Computed values

When cubic Cu3MnS4 (space group P-43m, #215) is calculated with DFT-r2SCAN, the net moment is 0.00 μB per atom.